| compound | symmetry | theory | result |
|---|---|---|---|
| gallium bismide | #221 | r²SCAN | unit cell volume (Z = 1) 50.47 Å³ |
| B1 Ge1 Ta2 | #194 | HISS+SOC | unit-cell volume 115.7 Å³; number of atoms in the cell 8 |
| Li1 Mg2 Na1 O8 V2 | #38 | CHGNet 0.3.0 (machine-learned potential) | unit cell volume (28 atoms) 334.1 Å³ |
| AgCuAl | R3m | PBE | conventional cell volume (hexagonal axes, Z = 3) 136.9 Å³ |
| O18 Se7 Te1 | #146 | r2SCAN+D3(BJ) | volume of the unit cell (hexagonal axes) 1014 Å³; number of formula units Z 3; volume per atom 12.99 Å³ |
| In2GaN3 | Cc | GFN1-xTB (tight binding) | volume of the conventional unit cell 376.1 Å³; number of formula units Z 4 |
| blue gold (AuIn2) | - | LDA | unit cell volume (12 atoms) 271.8 Å³ |
| AlB2-type YB2 | P6/mmm | r2SCAN+rVV10 | unit cell volume 36.27 Å³; number of atoms in the cell 3 |
| Ga1 N4 Ra1 Re1 | #82 | r²SCAN | unit cell volume (Z = 2) 263.9 Å³ |
| Hf1 N2 Zr3 | #38 | r2SCAN+rVV10 | unit cell volume 190.1 Å³; number of atoms in the cell 12; volume per atom 15.84 Å³ |
| nickelous oxide | #166 | LDA | unit cell volume (hexagonal axes) 50.37 Å³; number of atoms in the cell 6 |
| Cu2 Ge1 O3 | #9 | PBEsol | volume of the conventional unit cell 293.0 Å³; number of atoms in the cell 24; volume per atom 12.21 Å³ |
| Fe2 Hf1 Ni3 | #44 | PBEsol | volume of the conventional unit cell (12 atoms) 146.8 Å³ |
| Mg2 Ni1 Sc2 | #139 | r²SCAN | volume of the unit cell 200.3 Å³; number of formula units Z 2 |
| ScYIr4 | F-43m | N12-SX | unit cell volume (Z = 4) 417.2 Å³; volume per atom 17.38 Å³ |
| carobbiite (potassium fluoride) | - | r2SCAN+rVV10 | unit cell volume 147.0 Å³; number of formula units Z 4 |
| Sr2ScUO6 | P21/c | r2SCAN+U | unit-cell volume (Z = 2) 287.0 Å³ |
| B8 baria | - | r²SCAN | volume of the unit cell 84.64 Å³; number of atoms in the cell 4 |
| CaRhN | P4/mmm | r2SCAN-L | volume of the conventional unit cell 48.40 Å³; number of atoms in the cell 3 |
| TiCrB3 | Cmcm | r²SCAN | conventional cell volume (Z = 4) 170.8 Å³ |
| S3 Se1 Sn2 Ta1 Te2 | #8 | r2SCAN+D3(BJ) | unit cell volume 476.7 Å³; number of atoms in the cell 18 |
| Al1 Co2 Cu2 Ru3 | #107 | r²SCAN | unit-cell volume (Z = 2) 200.0 Å³ |
| MgH2SO4F2 | P21/c | HSE06+D3 | cell volume V 464.4 Å³; number of formula units Z 4 |
| Au2Se | P-3m1 | r2SCAN+rVV10 | unit cell volume (Z = 1) 59.60 Å³; volume per atom 19.87 Å³ |